DFT results

When Cu3OZr3 [#227] is calculated with r²SCAN, the enthalpy of formation is -0.92 eV per atom.
When chlorine on the oxygen site (ClO) in tetragonal scheelite lutetium niobate is calculated with r2SCAN with HSE06 band edges, the zero-phonon line for hole capture in charge state 0 is 3.86 eV, the relaxation energy for hole capture in charge state 0 is 0.82 eV, the avg. phonon energy (h⁺ capture at q = 0) is 72 meV, the lower bound to the Huang-Rhys S factor for hole capture at a centre in charge state 0 is 11.4, the classical barrier for nonradiative hole capture in charge state 0 is 2.80 eV and the peak emission energy Eem for hole capture at charge 0 (if radiative) is 3.03 eV.
When GeO4Si [#152] is calculated with HSE, the electronic dielectric constant is 2.56, the RI is 1.60, the birefringence δ is 0.018, the sub-bandgap reflectance is 0.053 and the electronic polarizability is 6.39 Å³ per formula unit.
We ran vdW-DF-cx on SiTe2 [P-3m1] and found that its theoretical band gap is 0.00 eV.
When the (041) facet of B10RhY2 [#55] (top layer 3 B, then 2 B) is calculated with r²SCAN, the directionally averaged tensile surface stress is 1.1 N/m.
We ran r2SCAN+U on AlCrO6Sn [#102] and found that its main component Vzz of the EFG tensor at Al is 0.71 ×10²¹ V/m², its Al quadrupolar asymmetry parameter ηQ is 0.40, its Al quadrupolar coupling constant CQ (absolute value) is 2.51 MHz, its highest Al NQR frequency is 0.731 MHz, its main component Vzz of the EFG tensor at Cr is 7.50 ×10²¹ V/m² and its Cr quadrupolar asymmetry parameter ηQ is 0.17.
When Br6CdCsSc [#149] is calculated with PET-MAD-S 1.6 (machine-learned potential), the lowest zone-centre optic mode frequency (negative when imaginary) is 32.24 cm^-1.
We ran r²SCAN on hafnium nitride [#194] and found that its 633 nm reflectivity contrast between light polarizations is 13 points, its avg. imaginary dielectric constant from band-to-band transitions (800–2500 nm) is 29.0, its average C_abs/V of a small sphere in water (λ = 700–1350 nm) is 2.7 μm² per μm³ and its average C_abs/V of a small sphere in water (λ = 400–700 nm) is 24.8 μm² per μm³.